HSE06 predicts that CsNaLi4Bi2 (space group P3m1) has a cell volume of 249.5 Å³ and a number of formula units Z of 1. HSE06 predicts that Ru2AuAl3 (space group Cmmm) has a volume of the conventional unit cell of 165.2 Å³ and a number of atoms in the cell of 12. r²SCAN gives YScPt2 (space group P4/mmm) a unit-cell volume of 77.65 Å³, a number of atoms in the cell of 4 and a volume per atom of 19.41 Å³. r²SCAN predicts that Ca2LaAg6 (space group P6/mmm) has a volume of the unit cell (9 atoms) of 215.0 Å³ and a volume per atom of 23.89 Å³. vdW-DF-C09 gives Al2NP (space group R3m) a unit-cell volume (hexagonal axes, Z = 3) of 183.7 Å³ and a volume per atom of 15.31 Å³. r²SCAN predicts that Cd5ZnSe3Te3 (space group P3m1) has a unit-cell volume of 371.0 Å³ and a number of formula units Z of 1. CHGNet 0.3.0 (machine-learned potential) gives NiMn2NbO6 (space group P1) a conventional cell volume (10 atoms) of 113.7 Å³ and a volume per atom of 11.37 Å³. r²SCAN+rVV10 predicts that AlS (aluminium monosulfide) (space group R3m) has a cell volume (hexagonal axes, Z = 6) of 261.8 Å³.